| Formula | Symmetry | Functional | Remark | Result |
|---|---|---|---|---|
| FrNpF₆ | No. 148 | r2SCAN meta-GGA | - | total spin moment per formula unit 2.0 μB |
| Ba3Al2Ge3 | P-62m | r2SCAN meta-GGA | - | total spin moment per formula unit 0.00 μB |
| K7LiCa8Bi8Cl48 | P1 | HSEsol | - | net moment 0.00 μB/formula unit |
| V₂WO₈ | No. 8 | r2SCAN meta-GGA | - | net magnetic moment 0.00 μB/formula unit |
| Sr₈Ni₇H₂₄ | No. 221 | r2SCAN meta-GGA | - | magnetic moment per formula unit 0.00 μB |
| RuIrSe4 | Pnma | r2SCAN meta-GGA | - | magnetic moment 0.00 μB/formula unit |
| Ag₃Ir₂Co₅ | No. 156 | vdW-DF-cx | another spin order may be lower | total magnetic moment 7.99 μB per formula unit |
| Na₂TiO₂S | No. 63 | r2SCAN+rVV10 | - | total magnetic moment 0.00 μB per formula unit |
| LiTiSi₂O₆ pyroxene | - | OFR2 | - | net moment 1.0 μB per formula unit |
| Cs₂SnI₂Cl₂ | No. 42 | HSEsol | - | magnetic moment per formula unit 0.00 μB |
| KAlH4 | I41/a | r2SCAN+rVV10 | - | total spin moment per formula unit 0.00 μB |
| NpNiB₄ | No. 55 | DFT (PBEsol) | the magnetic order is undecided | total magnetic moment per formula unit 2.80 μB |
| Ba₃Mn₂O₆ | No. 139 | r2SCAN+U | - | total magnetic moment per formula unit 0.00 μB |
| Ta₂Mn₂SiP | No. 26 | r2SCAN+rVV10 | - | magnetic moment 0.00 μB/formula unit |
| IrZn₁₅ | No. 187 | r2SCAN meta-GGA | - | total magnetic moment per formula unit 0.00 μB |
| Hf₂Zr₄Ru₇Ag₂ | No. 139 | r2SCAN meta-GGA | - | total magnetic moment per formula unit 0.00 μB |